Simulation summary

Q: What does r2SCAN give for LaYC4 (C2/m)?
A: The orbital-resolved DOS at EF for La 5d (eV⁻¹ per La atom) is 0.52, the orbital-resolved DOS at EF for La 4f (eV⁻¹ per La atom) is 0.12, the orbital-resolved DOS at EF for Y 4d (eV⁻¹ per Y atom) is 0.43 and the orbital-resolved DOS at EF for C 2p (eV⁻¹ per C atom) is 0.16.